r2SCAN+rVV10 gives LaPdBi (P63/mmc) an energy above hull of 63 meV/atom, a cohesive energy of 4.77 eV/atom, a states at Fermi level of 0.12 per eV per atom, an unenhanced Sommerfeld coefficient of 0.84 mJ/(mol K²), a density of 9.56 g/cm³ and a formation energy with spin-orbit coupling of -1.003 eV/atom. r2SCAN gives Ni2Al9 (P21/c) an energy above hull of 10 meV/atom, a cohesive energy of 4.07 eV/atom, a states at Fermi level of 0.34 per eV per atom, an unenhanced Sommerfeld coefficient of 8.7 mJ/(mol K²) and a density of 3.66 g/cm³. r2SCAN+rVV10 gives Ba2YInTe5 (Cmc21) a vibrational entropy (50 K) of 83.7 J/(mol K), a vibrational entropy (100 K) of 196.2 J/(mol K), a vibrational entropy (200 K) of 337.5 J/(mol K), a vibrational entropy (298 K) of 423.9 J/(mol K), a vibrational entropy (600 K) of 579.6 J/(mol K) and a vibrational entropy (1000 K) of 693.9 J/(mol K). r2SCAN predicts that V2Se3 (P21/m) has an energy above hull of 12 meV/atom, a cohesive energy of 4.38 eV/atom, a states at Fermi level of 0.04 per eV per atom, an unenhanced Sommerfeld coefficient of 0.45 mJ/(mol K²) and a density of 5.62 g/cm³.